Formula	Space group	Theory	Remark	Result
β-cristobalite-type GeO2	No. 122	DFT (PBE)	-	unit cell volume 198.6 Å³; number of formula units Z 4
enargite-type Cu3PSe4	-	DFT (PBEsol)	-	unit cell volume (Z = 2) 319.1 Å³
Sr2TiNbO6	No. 225	r2SCAN meta-GGA	-	unit cell volume (40 atoms) 503.3 Å³
GaSb	Fm-3m	DFT (PBEsol)	-	unit cell volume (8 atoms) 185.1 Å³
Cd4S2SeTe	No. 6	rev-vdW-DF2	doubtful: it relaxed to a cell whose proportions differ from the given one's by over 8%	unit cell volume 194.2 Å³; number of formula units Z 1
InN	No. 216	DFT-LDA	-	unit cell volume 119.8 Å³; number of formula units Z 4
Li3TlHg2Te4	No. 160	r2SCAN meta-GGA	-	unit cell volume (hexagonal axes) 897.0 Å³; number of formula units Z 3
HfMo3Mn3	No. 187	r2SCAN+rVV10	-	unit cell volume 105.0 Å³; number of atoms in the cell 7
3R-WS2	-	PET-OMat-S+D3(BJ) (machine-learned potential)	-	unit cell volume (hexagonal axes, 9 atoms) 158.6 Å³
HgZnS2	R3m	DFT (PBE)	-	unit cell volume (hexagonal axes, 12 atoms) 281.0 Å³; volume per atom 23.42 Å³
IrIn2	Fddd	r2SCAN meta-GGA	-	unit cell volume (48 atoms) 959.0 Å³; volume per atom 19.98 Å³
PtSn2	No. 14	DFT (PBEsol)	-	unit cell volume (Z = 4) 273.1 Å³
Mg2Ga2Te2Se3	No. 12	rev-vdW-DF2	-	unit cell volume (Z = 2) 467.3 Å³
cubic Rb2SnBr6	-	HSEsol	-	unit cell volume (Z = 4) 1204 Å³
Lu2ScAlO6	No. 146	DFT (PBEsol)	-	unit cell volume (hexagonal axes, 30 atoms) 349.9 Å³; volume per atom 11.66 Å³
CuTe	No. 156	r2SCAN+rVV10	-	unit cell volume (Z = 3) 139.7 Å³
Os2VGa	Fm-3m	r2SCAN meta-GGA	-	unit cell volume (16 atoms) 217.6 Å³
Sc3ZrN	No. 166	r2SCAN meta-GGA	-	unit cell volume (hexagonal axes, 30 atoms) 577.2 Å³
HfZr3Se6	No. 146	r2SCAN meta-GGA	-	unit cell volume (hexagonal axes) 708.2 Å³; number of formula units Z 3
TaNbCN	No. 156	r2SCAN meta-GGA	-	unit cell volume (Z = 1) 44.65 Å³
InNi7O12	No. 204	CHGNet 0.3.0 (machine-learned potential)	-	unit cell volume (40 atoms) 382.5 Å³
WMoO6	No. 99	PET-MAD-S 1.6 (machine-learned potential)	-	unit cell volume 112.6 Å³; number of atoms in the cell 8
HfNbN	Cmmm	r2SCAN meta-GGA	-	unit cell volume (Z = 4) 173.7 Å³
Sr4Ag	No. 87	r2SCAN meta-GGA	-	unit cell volume 449.7 Å³; number of atoms in the cell 10